Calculated properties

At the r2SCAN+D3(BJ)+SOC level, Au₄Nb in I4/mmm, #139 shows a near-Fermi-level density of states (DOS, window half-width ≈ 0.2 eV) of 0.458 states/eV per atom. At the PBEsol level, RhNi6Ag in P4/mmm (on the lattice of RhNi6Cu) shows a calculated VBM–CBM gap of 0.00 eV. According to r2SCAN, KMoS in P63/m has a transport spin polarization (negative if minority spins dominate) of -4 %, a lowest Drude plasma frequency in any crystal direction of 0.65 eV, a maximum plasma frequency over all directions of 3.51 eV, a resistivity–mean free path product of 57.7 10⁻¹⁶ Ω m², a ρλ along the best axis of 21.1 10⁻¹⁶ Ω m² and a ρ × λ (worst-case axis) of 422.8 10⁻¹⁶ Ω m². According to r2SCAN+rVV10, In₂CuAsTe₂ in I4̄m2, #119 has a direction-averaged coefficient of linear thermal expansion (CLTE) at 300 K of 7.2 ×10⁻⁶ K⁻¹, a linear thermal expansivity α averaged over the range 300–1000 K of 7.5 ×10⁻⁶ K⁻¹, a mean linear CTE at 300 K (full QHA) of 7.5 ×10⁻⁶ K⁻¹, a Gruneisen constant at 300 K of 0.85, a (∂P/∂T)_V at 300 K of 1.2 MPa/K and a relative volume increase due to zero-point motion of 0.33 % of volume. According to r2SCAN, Mo₅Nb₆Ge in Immm, #71 has a 4p-projected electron count per Ge site in the occupied bands of 2.9 and a band center ε_4p − EF of occupied Ge states of -3.73 eV. According to r2SCAN, Pd₂SrSi₂ in P4/nmm, #129 (remark: metallic, and in good metals electrons carry most of the heat) has a Pugh's ductility index (B/G) of 2.32, a longitudinal sound velocity vL of 4.97 km/s, a transverse speed of sound of 2.60 km/s, a vm of 2.91 km/s, a θD of 327 K and a lower limit of lattice thermal conductivity of 0.81 W/(m K). According to PBEsol, AlIn₄P₃SbAs in Cm, #8 (P1-ordered, unlike-pair fraction 67%) has an E − E(Cm ordering) of 3.275 meV/atom. According to r2SCAN, CsAlSeS in P21/c has an optical dielectric constant calculated with r2SCAN of 3.43. At the r2SCAN with the coupling to phonons level, NaC₆ in P2/m, #10 (spin-orbit: if heavy) shows an electronic heat capacity coefficient calculated with r2SCAN, after any correction for spin-orbit interaction of 8.28 mJ/(mol K²). According to HSE06, MnCaSe₂O₈ in C2/m, #12 has a frequency of the lowest Γ-point optical mode (negative values denote imaginary frequencies) of 70.89 cm⁻¹. According to r2SCAN+U, CaW2O6 in P1 has a theoretical density of 7.35 g/cc. At the r2SCAN+U level, WZn₂O₄ in C2/c, #15 shows a bulk modulus B0 of 92 GPa. According to r2SCAN+rVV10, Bi₅Pt₂Sr₄ in P2/m, #10 has a 5d-projected electron count per Pt site in the occupied bands of 9.3, a band center ε_5d − EF of occupied Pt states of -2.85 eV, a 6s-projected electron count per Bi site in the occupied bands of 1.8, a band center ε_6s − EF of occupied Bi states of -10.87 eV, a 6p-projected electron count per Bi site in the occupied bands of 3.9 and a band center ε_6p − EF of occupied Bi states of -2.37 eV. According to r2SCAN, ScHf2P2 in P4/mbm has a cell volume per atom of 17.3 Å3/atom. According to HSE06, the O self-interstitial complexed with a H interstitial in A-lanthanum sesquioxide (remark: the host may rearrange around H_i–O_i(-3); H_i–O_i(-3) may not be converged) has a pair binding energy for EF at the CBM (positive = bound) of 0.22 eV. According to r2SCAN, RhNi₃Sc₂Si₄ in P4̄m2, #115 has a real relative permittivity (n² − k²) at 633 nm of 1.1 and an imaginary part of the dielectric function at 633 nm of 15.